Simulation summary

vdW-DF-cx predicts that B3 BeTe has a unit-cell volume of 179.9 Å³, a number of formula units Z of 4 and a volume per atom of 22.49 Å³. mBEEF predicts that La2Cu2AlInGa4 (Pmm2) has a unit-cell volume of 196.4 Å³ and a number of formula units Z of 1. vdW-DF2 gives orthorhombic CsPbBr3 (Pnma) (remark: it relaxed far from the starting structure) a unit-cell volume of 863.8 Å³ and a number of atoms in the cell of 20. PBEsol gives B3 In1 P2 Sb2 (C2) a unit-cell volume of 278.3 Å³ and a number of formula units Z of 2. PBE predicts that C6 Ge1 Pb1 Si6 Sn2 (Pm) has a unit-cell volume (16 atoms) of 243.7 Å³. r²SCAN+SOC predicts that Al3 Nb1 Ti2 (Cmmm) has a unit-cell volume (Z = 2) of 194.5 Å³. r²SCAN gives Bi1 Li1 Sr1 (Pnma) a unit-cell volume (12 atoms) of 348.5 Å³. r²SCAN gives Cd3 Si5 Sr4 (P6_3/mmc) a unit-cell volume (24 atoms) of 617.3 Å³.